crystal, space group, case, method, remark, result
Co2NiF6, No. 136, -, r2SCAN+U, -, elastic stiffness C11 132 GPa; elastic stiffness C12 114 GPa; elastic stiffness C13 94.4 GPa; elastic stiffness C33 212 GPa; elastic stiffness C44 40.7 GPa; elastic stiffness C66 95.4 GPa
CuThSi, No. 187, -, r²SCAN, -, electric field gradient (EFG) Vzz at thorium nuclei -6.86 ×10²¹ V/m²; asymmetry parameter η of the Th EFG tensor 0.00; magnitude of CQ(Th) 516 MHz; highest-frequency Th NQR line 155 MHz; electric field gradient (EFG) Vzz at copper nuclei 4.65 ×10²¹ V/m²; asymmetry parameter η of the Cu EFG tensor 0.00
ZrYAs, No. 139, "neutral native yttrium interstitial (Y_i), 30-atom cell, chemical potentials of the pure elements", vdW-DF3-opt2, doubtful: it includes the strain energy of another functional's geometry, defect formation energy 4.68 eV
MgTeO3·6H2O, No. 146, -, r2SCAN+rVV10 shifted to the HSE06 gap, -, lowest photon energy with direct absorption coefficient α_dir ≥ 1 μm⁻¹ 5.88 eV; theoretical offset of the absorption onset above the band gap 0.09 eV; lowest photon energy with direct absorption coefficient α_dir ≥ 10 μm⁻¹ 5.88 eV; direct-transition absorption coefficient α(589 nm) 0.00 per μm; ideal solar cell efficiency for a 0.5 μm thick absorber with direct absorption only 0.0 %
Sr2CuAu3Sn4, P-4m2, -, r²SCAN, -, mean Bader charge on strontium atoms 1.44 e; mean Bader charge on copper atoms -0.24 e; mean Bader charge on gold atoms -1.11 e; mean Bader charge on tin atoms 0.17 e
Mg2Ni3Sn3, P63/mcm, -, r²SCAN, -, "plasma energy 5.07 eV; root mean square (RMS) electron velocity on the Fermi surface 6.42 ×10⁵ m/s; ρ0λ product 13.0 ×10⁻¹⁶ Ω m²; ωp,min 5.07 eV; largest principal plasma frequency 5.08 eV; ρλ along the most favorable axis 12.4 ×10⁻¹⁶ Ω m²"
cubic PbCsF3, -, electron carriers, HSE06+SOC, -, thermoelectric power at 300 K and a carrier density of 1e+18 cm⁻³ -371 μV K⁻¹; thermoelectric power at 300 K and a carrier density of 1e+19 cm⁻³ -184 μV K⁻¹; thermoelectric power at 300 K and a carrier density of 1e+20 cm⁻³ -56 μV K⁻¹
Ga3Co2Y2, No. 12, -, r²SCAN, -, bulk modulus 90 GPa
NH4AlGeO4, No. 9, -, HSE06, -, theoretical energy band gap 5.79 eV
PuAg2SrCl8, No. 2, -, r2SCAN+U, -, mean atomic volume 28.6 Å³ per atom
InAu2La, No. 194, -, r²SCAN, -, elastic stiffness C11 126 GPa; elastic stiffness C12 71.2 GPa; elastic stiffness C13 65.4 GPa; elastic stiffness C33 123 GPa; elastic stiffness C44 26.6 GPa
SmGaTe2, P21/m, -, r²SCAN, -, ρ_calc 7.05 g/cm^3; decomposition energy (negative if stable) 42 meV per atom
Pt2La2IBr, No. 12, -, vdW-DF3-opt1, doubtful, electron effective mass m* 1.41 m_e
GeSiO3, No. 148, -, PBEsol, without LO-TO splitting, highest Γ-point phonon frequency 772 cm-1
TaLiF6, No. 12, -, PET-MAD-S 1.6 (machine-learned potential), -, lowest optical phonon frequency at Γ (imaginary shown as negative) -36.12 cm-1
AgCuBaGe2, No. 119, -, r²SCAN, -, distance between nearest germanium atoms 2.60 Å; nearest-neighbour bond length d(Ag–Ge) 2.62 Å; nearest-neighbour bond length d(Cu–Ge) 2.62 Å; nearest-neighbour bond length d(Ba–Ge) 3.46 Å
CuCo3P4O16, No. 6, -, r2SCAN+U, -, energy above the convex hull 70 meV per atom; ρ_calc 3.76 g/cm^3
Sr2NF, No. 227, -, r²SCAN, -, 2p-projected electron count per N site in the occupied bands 4.9; occupied N 2p band center relative to the valence band maximum -0.35 eV; 2p-projected electron count per F site in the occupied bands 5.8; occupied F 2p band center relative to the valence band maximum -6.10 eV
alpha-AlLiO2, No. 166, -, r²SCAN, -, root-mean-square displacement of Li along one axis at 298 K 0.105 Å; root-mean-square displacement of Al along one axis at 298 K 0.056 Å; root-mean-square displacement of O along one axis at 298 K 0.061 Å
HfAg2Rb2Se4, No. 21, -, r2SCAN+rVV10 shifted to the HSE06 gap, -, zero-frequency electronic refractive index 2.27; electronic dielectric constant 5.14; index of refraction n for 589 nm light 2.41; birefringence Δn at long wavelengths 0.021; birefringence at a wavelength of 589 nm 0.016; Vd 11
WSi2–β-Ga2O3(001) interface, -, -, r2SCAN with HSE06 band edges, this method failed its lab check, electron barrier height 0.68 eV; hole barrier height 3.51 eV
Sc2TeO6, No. 136, "carbon-on-oxygen substitution (C_O), 4f site at (0.29, 0.29, 0)", r2SCAN with HSE06 band edges, further charges may be stable, "ZPL (h⁺ capture at q = +3) 2.32 eV; lattice reorganization energy λ (h⁺ capture, initial q = +3) 1.65 eV"
Pb2NiRhCa, No. 119, -, PBEsol, -, lowest optical phonon frequency at Γ (imaginary shown as negative) 41.07 cm-1
AgBaO2(112) slab, No. 123, -, r²SCAN, -, work function Φ 4.30 eV
In2Cd2Zn3S8, No. 22, "biaxially strained by -3.6% in the (001) plane, cell otherwise fixed", HSEsol, -, theoretical lowest direct bandgap 2.493 eV; E_strain 24.64 meV per atom; average of the two in-plane principal stresses (tension taken as positive) -5.269 GPa
witherite (BaCO3), No. 62, "gap: HSE06, wavelength: 589, thickness: 500", r²SCAN, -, theoretical EP at the smallest direct gap 0.00 eV
amorphous HfSiO4, -, "nickel in an interstitial position (Ni_i), site average", HSE06, this method missed its lab check; a learned potential made the glass; only 3 of 6 sites gave a value, "vertical charge transition level above the VBM, charge +3 to +2 1.57 eV; Ec − E_vert(+3→+2) 4.37 eV"
PtNb2N, No. 63, -, r²SCAN, -, unscreened Drude plasma frequency ħω_p 4.02 eV; minimum unscreened ħω_p over polarizations 1.73 eV; first (lowest) plasmon energy 14.15 eV; αs (opaque sample) 40 %; daylight transmittance of a 10 nm film 16 %; width of the hyperbolic region 0.00 eV
Ru12Mo, No. 204, under biaxial strain of +1.5% in the (001) plane, r²SCAN, -, ρ_calc 11.56 g/cm^3; average nearest-neighbor distance 2.584 Å; d_min(Mo–first shell) 2.638 Å; distance from Mo to its farthest first-shell neighbor 2.694 Å; strain perpendicular to the (001) plane -1.198 %
Al3RuZr2, No. 194, -, r²SCAN, -, mean Bader charge on zirconium atoms 1.22 e; mean Bader charge on ruthenium atoms -3.84 e; mean Bader charge on aluminum atoms 0.47 e
ScKS2, No. 166, -, r²SCAN, -, electronic dielectric constant 5.11; ionic permittivity 7.90; refractive index 2.26; birefringence 0.367; reflectance R (hν < Eg) 0.150; electronic polarizability αe 12.7 Å³ per formula unit
PuIn2PbO8, No. 65, -, r²SCAN, -, energy above the convex hull 70 meV per atom; cohesive energy (E_coh) 4.64 eV atom⁻¹; ρ_calc 8.27 g/cm^3; SOC-corrected formation energy -1.859 eV atom⁻¹